First-principles data

r²SCAN predicts that LaAgCdF6 (P42nm) has a ΔE_hull of 136 meV atom⁻¹, a cohesive energy of the solid of 4.42 eV/atom and a mass per unit volume of 4.96 g/cm3. r²SCAN predicts that InHfF5 (P21/c) has a ΔE_hull of 7 meV atom⁻¹, a cohesive energy of the solid of 5.32 eV/atom, a mass per unit volume of 6.16 g/cm3 and a SOC-corrected formation energy of -3.439 eV/atom. r2SCAN+U+rVV10 gives KCuMoCl6 (C2/c) a ΔE_hull of 31 meV atom⁻¹ and a mass per unit volume of 2.88 g/cm3. r2SCAN+rVV10 gives HgGa2TeS3 (P1) a ΔE_hull of 52 meV atom⁻¹, a cohesive energy of the solid of 3.22 eV/atom, a mass per unit volume of 5.39 g/cm3 and a SOC-corrected formation energy of -0.578 eV/atom. r²SCAN predicts that AgScSe2 (P-3m1) has a ΔE_hull of 0.0 meV atom⁻¹, a cohesive energy of the solid of 4.27 eV/atom and a mass per unit volume of 5.92 g/cm3. In the lab, AgScSe2 (orthorhombic, AgErSe2 type, P212121) shows a density of 5.33 g/cm³ (X-ray density). r²SCAN predicts that Cu2MgO3 (Pmmn) has a ΔE_hull of 35 meV atom⁻¹, a cohesive energy of the solid of 4.47 eV/atom and a mass per unit volume of 5.54 g/cm3. r2SCAN+rVV10 predicts that ordered RbI0.5Br1.5 (P42/nmc) has a ΔE_hull of 90 meV atom⁻¹, a cohesive energy of the solid of 2.56 eV/atom, a mass per unit volume of 3.57 g/cm3 and a SOC-corrected formation energy of -1.296 eV/atom. r2SCAN+rVV10 gives Cs4SnCl6 (R-3c) a ΔE_hull of 10 meV atom⁻¹, a cohesive energy of the solid of 3.36 eV/atom, a mass per unit volume of 3.56 g/cm3 and a SOC-corrected formation energy of -2.047 eV/atom. r2SCAN+rVV10 predicts that KCeSiS4 (P21) has a ΔE_hull of 0.0 meV atom⁻¹, a cohesive energy of the solid of 4.86 eV/atom and a mass per unit volume of 3.16 g/cm3. In the lab, it shows a density of 3.176 g/cm³ (monoclinic, single crystal, from X-ray cell). r2SCAN+rVV10 gives TlGaSe2 (I4/mcm) a ΔE_hull of 0.0 meV atom⁻¹, a cohesive energy of the solid of 3.37 eV/atom, a mass per unit volume of 6.94 g/cm3 and a SOC-corrected formation energy of -0.637 eV/atom. Experimentally, it has a density of 6.72 g/cm³ (TlSe type, high-pressure form II, directly measured density). r²SCAN predicts that GePoO4 (I41/amd) has a ΔE_hull of 36 meV atom⁻¹, a cohesive energy of the solid of 4.32 eV/atom, a mass per unit volume of 7.19 g/cm3 and a SOC-corrected formation energy of -1.293 eV/atom. r2SCAN+rVV10 gives SbSCl (Pnma) a ΔE_hull of 0.0 meV atom⁻¹, a cohesive energy of the solid of 3.08 eV/atom, a mass per unit volume of 4.15 g/cm3 and a SOC-corrected formation energy of -0.675 eV/atom.